{"formula": "Sc2HfAs2", "sg": "P4/mbm, no. 127", "xc": "r2SCAN", "ω_p [eV]": 2.52, "rms band velocity at the Fermi level [×10⁵ m/s]": 3.21, "ρ_0 × λ [×10⁻¹⁶ Ω m²]": 26.2, "minimum unscreened plasma frequency [eV]": 2.25, "plasma frequency along the direction where it is highest [eV]": 2.97, "resistivity–mean free path product along the best axis [×10⁻¹⁶ Ω m²]": 18.1}
{"formula": "CaAg4Ga2", "sg": "P42/mnm, no. 136", "xc": "r2SCAN", "ω_p [eV]": 5.23, "rms band velocity at the Fermi level [×10⁵ m/s]": 7.62, "ρ_0 × λ [×10⁻¹⁶ Ω m²]": 14.6, "minimum unscreened plasma frequency [eV]": 5.06, "plasma frequency along the direction where it is highest [eV]": 5.57, "resistivity–mean free path product along the best axis [×10⁻¹⁶ Ω m²]": 13.5}
{"formula": "InZrSe2", "sg": "P-3m1", "xc": "r2SCAN+rVV10", "ω_p [eV]": 3.87, "rms band velocity at the Fermi level [×10⁵ m/s]": 6.18, "ρ_0 × λ [×10⁻¹⁶ Ω m²]": 21.2, "minimum unscreened plasma frequency [eV]": 2.82, "plasma frequency along the direction where it is highest [eV]": 4.30, "resistivity–mean free path product along the best axis [×10⁻¹⁶ Ω m²]": 17.3}
{"formula": "ZrNi2Si2", "sg": "I4/mmm, no. 139", "xc": "r2SCAN", "ω_p [eV]": 5.37, "rms band velocity at the Fermi level [×10⁵ m/s]": 5.42, "ρ_0 × λ [×10⁻¹⁶ Ω m²]": 9.68, "minimum unscreened plasma frequency [eV]": 4.69, "plasma frequency along the direction where it is highest [eV]": 6.51, "resistivity–mean free path product along the best axis [×10⁻¹⁶ Ω m²]": 7.22}
{"formula": "NdRh4B4", "sg": "P42/nmc, no. 137", "xc": "r2SCAN", "ω_p [eV]": 3.62, "rms band velocity at the Fermi level [×10⁵ m/s]": 3.44, "ρ_0 × λ [×10⁻¹⁶ Ω m²]": 14.3, "minimum unscreened plasma frequency [eV]": 2.69, "plasma frequency along the direction where it is highest [eV]": 4.01, "resistivity–mean free path product along the best axis [×10⁻¹⁶ Ω m²]": 12.1}
{"formula": "BaMnSi", "sg": "P4/nmm, no. 129", "xc": "r2SCAN+rVV10", "ω_p [eV]": 0.89, "rms band velocity at the Fermi level [×10⁵ m/s]": 2.20, "ρ_0 × λ [×10⁻¹⁶ Ω m²]": 155, "minimum unscreened plasma frequency [eV]": 0.29, "plasma frequency along the direction where it is highest [eV]": 1.07, "resistivity–mean free path product along the best axis [×10⁻¹⁶ Ω m²]": 110}
{"formula": "Sc2Co3Si4", "sg": "Cmce, no. 64", "xc": "r2SCAN", "ω_p [eV]": 3.02, "rms band velocity at the Fermi level [×10⁵ m/s]": 3.18, "ρ_0 × λ [×10⁻¹⁶ Ω m²]": 19.2, "minimum unscreened plasma frequency [eV]": 2.66, "plasma frequency along the direction where it is highest [eV]": 3.42, "resistivity–mean free path product along the best axis [×10⁻¹⁶ Ω m²]": 15.6}
{"formula": "Y2Pd9Sb", "sg": "P4/mmm, no. 123", "xc": "r2SCAN", "ω_p [eV]": 2.82, "rms band velocity at the Fermi level [×10⁵ m/s]": 5.54, "ρ_0 × λ [×10⁻¹⁶ Ω m²]": 37.5, "minimum unscreened plasma frequency [eV]": 2.27, "plasma frequency along the direction where it is highest [eV]": 3.05, "resistivity–mean free path product along the best axis [×10⁻¹⁶ Ω m²]": 33.3}
{"formula": "La3Al3Ge2", "sg": "Cmcm, no. 63", "xc": "r2SCAN", "ω_p [eV]": 2.54, "rms band velocity at the Fermi level [×10⁵ m/s]": 3.30, "ρ_0 × λ [×10⁻¹⁶ Ω m²]": 26.9, "minimum unscreened plasma frequency [eV]": 2.43, "plasma frequency along the direction where it is highest [eV]": 2.66, "resistivity–mean free path product along the best axis [×10⁻¹⁶ Ω m²]": 25.8}
{"formula": "La6MgTe8", "sg": "Fm-3m, no. 225", "xc": "r2SCAN+rVV10", "ω_p [eV]": 3.43, "rms band velocity at the Fermi level [×10⁵ m/s]": 6.62, "ρ_0 × λ [×10⁻¹⁶ Ω m²]": 28.2}
{"formula": "Zr5Ga6", "sg": "Cmmm, no. 65", "xc": "r2SCAN", "ω_p [eV]": 3.35, "rms band velocity at the Fermi level [×10⁵ m/s]": 3.94, "ρ_0 × λ [×10⁻¹⁶ Ω m²]": 18.6, "minimum unscreened plasma frequency [eV]": 2.56, "plasma frequency along the direction where it is highest [eV]": 4.36, "resistivity–mean free path product along the best axis [×10⁻¹⁶ Ω m²]": 10.9}
{"formula": "CaAgSn", "sg": "Imm2, no. 44", "xc": "r2SCAN", "ω_p [eV]": 2.86, "rms band velocity at the Fermi level [×10⁵ m/s]": 5.50, "ρ_0 × λ [×10⁻¹⁶ Ω m²]": 37.7, "minimum unscreened plasma frequency [eV]": 1.75, "plasma frequency along the direction where it is highest [eV]": 3.49, "resistivity–mean free path product along the best axis [×10⁻¹⁶ Ω m²]": 26.3}
{"formula": "La3Co4Al4", "sg": "I-43m, no. 217", "xc": "r2SCAN", "ω_p [eV]": 1.41, "rms band velocity at the Fermi level [×10⁵ m/s]": 1.49, "ρ_0 × λ [×10⁻¹⁶ Ω m²]": 40.5}
{"formula": "Y2ZrP3", "sg": "I4/mmm, no. 139", "xc": "r2SCAN", "ω_p [eV]": 4.31, "rms band velocity at the Fermi level [×10⁵ m/s]": 7.79, "ρ_0 × λ [×10⁻¹⁶ Ω m²]": 20.9, "minimum unscreened plasma frequency [eV]": 4.28, "plasma frequency along the direction where it is highest [eV]": 4.38, "resistivity–mean free path product along the best axis [×10⁻¹⁶ Ω m²]": 20.8}
{"formula": "La2Pt6BSb", "sg": "Cm, no. 8", "xc": "r2SCAN", "ω_p [eV]": 3.38, "rms band velocity at the Fermi level [×10⁵ m/s]": 4.67, "ρ_0 × λ [×10⁻¹⁶ Ω m²]": 21.7, "minimum unscreened plasma frequency [eV]": 2.77, "plasma frequency along the direction where it is highest [eV]": 4.18, "resistivity–mean free path product along the best axis [×10⁻¹⁶ Ω m²]": 15.6}
{"formula": "Hf2NiGeSi", "sg": "C2/m, no. 12", "xc": "r2SCAN", "ω_p [eV]": 2.88, "rms band velocity at the Fermi level [×10⁵ m/s]": 2.93, "ρ_0 × λ [×10⁻¹⁶ Ω m²]": 21.2, "minimum unscreened plasma frequency [eV]": 2.73, "plasma frequency along the direction where it is highest [eV]": 3.11, "resistivity–mean free path product along the best axis [×10⁻¹⁶ Ω m²]": 19.4}
{"formula": "SrNiSb", "sg": "P-6m2, no. 187", "xc": "r2SCAN+rVV10", "ω_p [eV]": 4.16, "rms band velocity at the Fermi level [×10⁵ m/s]": 4.94, "ρ_0 × λ [×10⁻¹⁶ Ω m²]": 15.6, "minimum unscreened plasma frequency [eV]": 1.90, "plasma frequency along the direction where it is highest [eV]": 4.91, "resistivity–mean free path product along the best axis [×10⁻¹⁶ Ω m²]": 12.0}
{"formula": "TiV2Al2", "sg": "P4/mbm, no. 127", "xc": "r2SCAN", "ω_p [eV]": 2.67, "rms band velocity at the Fermi level [×10⁵ m/s]": 2.61, "ρ_0 × λ [×10⁻¹⁶ Ω m²]": 20.4, "minimum unscreened plasma frequency [eV]": 1.65, "plasma frequency along the direction where it is highest [eV]": 3.99, "resistivity–mean free path product along the best axis [×10⁻¹⁶ Ω m²]": 9.81}
{"formula": "Ta2MoSe6", "sg": "C2/m, no. 12", "xc": "r2SCAN+rVV10", "ω_p [eV]": 1.68, "rms band velocity at the Fermi level [×10⁵ m/s]": 2.93, "ρ_0 × λ [×10⁻¹⁶ Ω m²]": 56.0, "minimum unscreened plasma frequency [eV]": 0.90, "plasma frequency along the direction where it is highest [eV]": 2.46, "resistivity–mean free path product along the best axis [×10⁻¹⁶ Ω m²]": 29.2}
{"formula": "In3Ga9Sn2", "sg": "Immm, no. 71", "xc": "r2SCAN", "ω_p [eV]": 5.98, "rms band velocity at the Fermi level [×10⁵ m/s]": 9.19, "ρ_0 × λ [×10⁻¹⁶ Ω m²]": 13.4, "minimum unscreened plasma frequency [eV]": 4.88, "plasma frequency along the direction where it is highest [eV]": 6.59, "resistivity–mean free path product along the best axis [×10⁻¹⁶ Ω m²]": 11.3}
{"formula": "LaMgPt2Ga2", "sg": "P-3m1, no. 164", "xc": "r2SCAN", "ω_p [eV]": 5.10, "rms band velocity at the Fermi level [×10⁵ m/s]": 5.87, "ρ_0 × λ [×10⁻¹⁶ Ω m²]": 12.3, "minimum unscreened plasma frequency [eV]": 3.04, "plasma frequency along the direction where it is highest [eV]": 5.86, "resistivity–mean free path product along the best axis [×10⁻¹⁶ Ω m²]": 9.78}
{"formula": "HfTi3N4", "sg": "Pm-3m", "xc": "r2SCAN", "ω_p [eV]": 7.35, "rms band velocity at the Fermi level [×10⁵ m/s]": 7.18, "ρ_0 × λ [×10⁻¹⁶ Ω m²]": 6.65}
{"formula": "TaVW6", "sg": "P4/mmm, no. 123", "xc": "r2SCAN", "ω_p [eV]": 6.45, "rms band velocity at the Fermi level [×10⁵ m/s]": 8.17, "ρ_0 × λ [×10⁻¹⁶ Ω m²]": 10.8, "minimum unscreened plasma frequency [eV]": 6.32, "plasma frequency along the direction where it is highest [eV]": 6.71, "resistivity–mean free path product along the best axis [×10⁻¹⁶ Ω m²]": 10.1}
{"formula": "inverse perovskite Ca3TlN", "xc": "r2SCAN", "ω_p [eV]": 3.82, "rms band velocity at the Fermi level [×10⁵ m/s]": 4.90, "ρ_0 × λ [×10⁻¹⁶ Ω m²]": 17.1}
{"formula": "Ti5Si2Bi", "sg": "I4/mcm, no. 140", "xc": "r2SCAN", "ω_p [eV]": 2.35, "rms band velocity at the Fermi level [×10⁵ m/s]": 2.06, "ρ_0 × λ [×10⁻¹⁶ Ω m²]": 19.7, "minimum unscreened plasma frequency [eV]": 2.14, "plasma frequency along the direction where it is highest [eV]": 2.72, "resistivity–mean free path product along the best axis [×10⁻¹⁶ Ω m²]": 14.0}
{"formula": "Ce2CoIn8", "sg": "P4/mmm, no. 123", "xc": "r2SCAN", "ω_p [eV]": 3.02, "rms band velocity at the Fermi level [×10⁵ m/s]": 4.13, "ρ_0 × λ [×10⁻¹⁶ Ω m²]": 24.2, "minimum unscreened plasma frequency [eV]": 2.22, "plasma frequency along the direction where it is highest [eV]": 3.34, "resistivity–mean free path product along the best axis [×10⁻¹⁶ Ω m²]": 20.4}
{"formula": "MgRh6Ge4", "sg": "P-6m2, no. 187", "xc": "r2SCAN", "ω_p [eV]": 3.14, "rms band velocity at the Fermi level [×10⁵ m/s]": 3.91, "ρ_0 × λ [×10⁻¹⁶ Ω m²]": 21.0, "minimum unscreened plasma frequency [eV]": 2.90, "plasma frequency along the direction where it is highest [eV]": 3.58, "resistivity–mean free path product along the best axis [×10⁻¹⁶ Ω m²]": 16.7}
{"formula": "CaAu3Si", "sg": "P4/nmm", "xc": "r2SCAN", "ω_p [eV]": 5.25, "rms band velocity at the Fermi level [×10⁵ m/s]": 7.36, "ρ_0 × λ [×10⁻¹⁶ Ω m²]": 14.0, "minimum unscreened plasma frequency [eV]": 4.94, "plasma frequency along the direction where it is highest [eV]": 5.82, "resistivity–mean free path product along the best axis [×10⁻¹⁶ Ω m²]": 10.9}
{"formula": "Zr2ZnGe2", "sg": "C2/m, no. 12", "xc": "r2SCAN", "ω_p [eV]": 2.06, "rms band velocity at the Fermi level [×10⁵ m/s]": 3.56, "ρ_0 × λ [×10⁻¹⁶ Ω m²]": 46.9, "minimum unscreened plasma frequency [eV]": 1.67, "plasma frequency along the direction where it is highest [eV]": 2.43, "resistivity–mean free path product along the best axis [×10⁻¹⁶ Ω m²]": 34.2}
{"formula": "Co2AuGe4", "sg": "R-3m, no. 166", "xc": "r2SCAN", "ω_p [eV]": 5.31, "rms band velocity at the Fermi level [×10⁵ m/s]": 6.28, "ρ_0 × λ [×10⁻¹⁶ Ω m²]": 11.2, "minimum unscreened plasma frequency [eV]": 3.04, "plasma frequency along the direction where it is highest [eV]": 6.14, "resistivity–mean free path product along the best axis [×10⁻¹⁶ Ω m²]": 8.47}
{"formula": "Pd4InGa3", "sg": "R3, no. 146", "xc": "r2SCAN", "ω_p [eV]": 4.68, "rms band velocity at the Fermi level [×10⁵ m/s]": 6.89, "ρ_0 × λ [×10⁻¹⁶ Ω m²]": 16.1, "minimum unscreened plasma frequency [eV]": 4.57, "plasma frequency along the direction where it is highest [eV]": 4.73, "resistivity–mean free path product along the best axis [×10⁻¹⁶ Ω m²]": 15.6}
{"formula": "Y3RuCu2", "sg": "P4/mmm, no. 123", "xc": "r2SCAN", "ω_p [eV]": 4.61, "rms band velocity at the Fermi level [×10⁵ m/s]": 5.51, "ρ_0 × λ [×10⁻¹⁶ Ω m²]": 13.3, "minimum unscreened plasma frequency [eV]": 4.53, "plasma frequency along the direction where it is highest [eV]": 4.77, "resistivity–mean free path product along the best axis [×10⁻¹⁶ Ω m²]": 13.1}